We ran r2SCAN+rVV10 on Na2In2GeS6 [Fdd2] and found that its cell volume is 2226 Å³ and its number of formula units Z is 8.

When Pd [Fm-3m] is calculated with WC, the cell volume is 58.51 Å³ and the number of atoms in the cell is 4.

We ran r2SCAN+rVV10 on GeClBr [C2/m] and found that its cell volume (12 atoms) is 347.3 Å³.

When Cu2SiTe2Se [Cmc21] is calculated with r2SCAN+rVV10, the cell volume (Z = 4) is 571.0 Å³.

We ran mBEEF on CoPdNi4 [F-43m] and found that its cell volume is 276.8 Å³, its number of atoms in the cell is 24 and its volume per atom is 11.53 Å³.

We ran PBE on KScSn2O6 [Amm2] and found that its cell volume is 276.2 Å³, its number of formula units Z is 2 and its volume per atom is 13.81 Å³.

We ran r2SCAN on YAu2Ge2 [I4/mmm] and found that its cell volume is 197.9 Å³ and its number of formula units Z is 2.

We ran r2SCAN+rVV10 on LiY2O2N [R3m] and found that its cell volume (hexagonal axes) is 244.8 Å³, its number of atoms in the cell is 18 and its volume per atom is 13.60 Å³.